Simulation summary

Task: estimate the HSE result for manganese tetraboride (P2$_1$/c).
Answer: unit cell volume 142.0 Å³, number of formula units Z 4 and volume per atom 7.100 Å³

Q: What does r²SCAN give for Sn$_4$SrNa$_2$ (C2/c)?
A: The unit cell volume (28 atoms) is 848.1 Å³.

Q: What does r²SCAN give for InIr$_2$Ti$_2$ (P4/mbm)?
A: The unit cell volume is 165.4 Å³ and the number of atoms in the cell is 10.

Q: What does r2SCAN+U give for chromium oxide hydroxide (Pmn2$_1$)?
A: The cell volume (8 atoms) is 62.56 Å³.

Task: estimate the PET-MAD-S 1.6+D3(BJ) (machine-learned potential) result for VTa$_3$S$_{10}$ (Pm).
Answer: unit cell volume 374.1 Å³ and number of formula units Z 1

Q: What does r²SCAN give for HfZrTi2N4 (Cmmm)?
A: The volume of the unit cell is 172.8 Å³, the number of formula units Z is 2 and the volume per atom is 10.80 Å³.

Task: estimate the SevenNet-l3i5 (machine-learned potential) result for Hg$_3$Cd$_2$Te$_5$ (R3m).
Answer: unit-cell volume (hexagonal axes) 1102 Å³ and number of formula units Z 3

Q: What does r²SCAN give for In$_2$Pt$_4$LaCa (P$\bar{6}$m2)?
A: The volume of the conventional unit cell is 169.4 Å³ and the number of formula units Z is 1.

Task: estimate the GGA-PBEsol result for In$_2$ScAlN$_4$ (Cmmm).
Answer: cell volume 179.9 Å³ and number of atoms in the cell 16

Task: estimate the r²SCAN result for dimolybdenum nitride (P6$_3$/mmc).
Answer: cell volume V 72.12 Å³, number of formula units Z 2 and volume per atom 12.02 Å³

Q: What does GFN1-xTB (tight binding) give for GaAl6As5Sb2 (R3m)?
A: The cell volume (hexagonal axes) is 969.6 Å³ and the number of formula units Z is 3.

Task: estimate the GGA-PBEsol result for GeSnO3 (Amm2).
Answer: cell volume V 139.1 Å³, number of atoms in the cell 10 and volume per atom 13.91 Å³

Task: estimate the r²SCAN result for Ta$_3$TiC$_4$ (Pm$\bar{3}$m).
Answer: volume of the unit cell (Z = 1) 87.12 Å³

Task: estimate the GGA-PBEsol result for KF$_3$ (R$\bar{3}$m).
Answer: unit-cell volume (hexagonal axes, 12 atoms) 176.0 Å³ and volume per atom 14.66 Å³

Q: What does r²SCAN give for NiScSi (Pnma)?
A: The conventional cell volume is 176.6 Å³ and the number of atoms in the cell is 12.

Q: What does MACE-MPA-0 (machine-learned potential) give for Al$_2$Cu$_4$HfY (P$\bar{6}$m2)?
A: The cell volume (Z = 1) is 131.0 Å³.

Q: What does HSEsol give for ScAgTe$_2$ (R$\bar{3}$m)?
A: The unit cell volume (hexagonal axes) is 311.0 Å³, the number of formula units Z is 3 and the volume per atom is 25.92 Å³.

Q: What does HSE give for InAuCs$_2$H$_6$ (Cm)?
A: The conventional cell volume (20 atoms) is 465.5 Å³.

Task: estimate the r²SCAN result for CrFe3 (Pm-3n).
Answer: unit-cell volume 97.28 Å³, number of atoms in the cell 8 and volume per atom 12.16 Å³

Task: estimate the GGA-PBEsol result for VGaY$_2$O$_7$ (Cm).
Answer: cell volume (22 atoms) 313.4 Å³ and volume per atom 14.25 Å³

Q: What does r2SCAN+rVV10 give for IrTh$_3$O$_4$H$_4$ (P4/mmm)?
A: The unit-cell volume (Z = 2) is 288.5 Å³.

Q: What does PET-OMat-S (machine-learned potential) give for Ru$_2$RbO$_6$ (Fd$\bar{3}$m)?
A: The conventional cell volume (Z = 8) is 1049 Å³.

Task: estimate the HSE12s result for Cd$_2$Sn$_2$AsBiSb$_2$ (C2).
Answer: unit cell volume 541.2 Å³ and number of atoms in the cell 16

Q: What does r²SCAN give for ZnLi$_2$Ge$_3$ (Pmn2$_1$)?
A: The unit cell volume is 203.3 Å³, the number of formula units Z is 2 and the volume per atom is 16.94 Å³.